Computed values

According to DFT (r2SCAN), amorphous Co0.62B0.23Zr0.09Mo0.06 (remark: a learned potential made the glass; this method failed its lab check) has a lattice thermal conductivity at room temperature of 0.82 W/(m·K).